Calculated properties

Compound	Space group	Theory	net spin moment [μ_B/atom]
ordered AgTa0.5Nb0.5O3	R3	r2SCAN+rVV10	0.00